DFT results

| Compound | Space group | Theory | Direction-averaged ω_p [eV] | ω_p (basal plane) [eV] | Unscreened plasma frequency along c [eV] | Direction-averaged ρλ [10⁻¹⁶ Ω m²] | Bulk resistivity × MFP, basal plane [10⁻¹⁶ Ω m²] | c-axis resistivity–mean free path product [10⁻¹⁶ Ω m²] |
|---|---|---|---|---|---|---|---|---|
| As1 Ba1 Ge1 | P-6m2 | PBEsol | 4.617 | 5.016 | 3.689 | 17.93 | 15.74 | 24.86 |